DFT results

r²SCAN gives Rb2Cu2MnS4 (space group P42/mcm) an E_hull of 15 meV/atom, a cohesive energy of the solid of 3.61 eV/atom, a Fermi-level density of states of 0.47 per eV per atom, a bare Sommerfeld coefficient of 9.99 mJ/(mol K²) and a ρ_calc of 3.94 g/cm^3. r²SCAN gives Ca2PtAl4Ge2 (space group #139) an E_hull of 0.0 meV/atom, a cohesive energy of the solid of 4.31 eV/atom, a Fermi-level density of states of 0.19 per eV per atom, a bare Sommerfeld coefficient of 4.05 mJ/(mol K²), a ρ_calc of 4.89 g/cm^3 and a ΔHf (incl. SOC) of -0.761 eV/atom. r²SCAN predicts that Mn5Si3-type Zr5Si3 has an E_hull of 22 meV/atom, a cohesive energy of the solid of 6.17 eV/atom, a Fermi-level density of states of 0.37 per eV per atom, a bare Sommerfeld coefficient of 6.88 mJ/(mol K²) and a ρ_calc of 5.82 g/cm^3. Experiment gives it a Sommerfeld coefficient of 23.36 mJ/(mol K²) (low-temperature specific heat) and a density of 5.9 g/cm³. r²SCAN+rVV10 predicts that CaPd2Bi3 (space group #26) has an E_hull of 60 meV/atom, a cohesive energy of the solid of 3.59 eV/atom, a Fermi-level density of states of 0.37 per eV per atom, a bare Sommerfeld coefficient of 5.22 mJ/(mol K²), a ρ_calc of 10.1 g/cm^3 and a ΔHf (incl. SOC) of -0.439 eV/atom.